{"compound": "Cu2 Ge1 Mg3 O6", "space_group": "C2/m, No. 12", "method": "r2SCAN meta-GGA", "magnetic moment [μB per formula unit]": 0.00}